First-principles data

Pt4VTa3 in Fmm2 by r2SCAN → cell volume V (Z = 4) 505.1 Å³
Sc2CdS4 in Fd-3m by r2SCANh → cell volume V 1249 Å³, number of atoms in the cell 56
InSbSe2Te in R3m by LDA → cell volume V (hexagonal axes, 15 atoms) 392.7 Å³
Al2In6P5As3 in Cm by PET-OMat-S (machine-learned potential) → cell volume V (32 atoms) 830.7 Å³, volume per atom 25.96 Å³
Cd2MgTe3 in I-4m2 by PBE+D3 → cell volume V (Z = 2) 418.4 Å³, volume per atom 34.86 Å³
Ga2Mg3Ca3 in P-62m by PET-OMAD-S (machine-learned potential) → cell volume V (8 atoms) 208.8 Å³, volume per atom 26.10 Å³
ScSb3Se4TeS in Pm by r2SCAN+D3(BJ) → cell volume V 273.3 Å³, number of formula units Z 1
In2Cu2Ba3O5Se2 in I4/mmm by r2SCAN → cell volume V (Z = 2) 502.0 Å³